We ran DFT (r2SCAN) on Ba₂RhIrGa₆ (C2/m, no. 12) and found that its DOS at the Fermi level (SOC included) is 0.27 per eV per atom.
We ran DFT (r2SCAN) on Zn₂AsSe (P4̄m2, no. 115) and found that its formation energy is -0.40 eV/atom.